DFT results

Task: estimate the r2SCAN result for Ta2HfSnSe8 [C2/m] (remark: doubtful: it includes the strain energy of another functional's geometry).
Answer: energy of mixing ΔE_mix (reference states: TaSnSe4 and TaHfSe4, both in space group P2/m) 10.05 meV per atom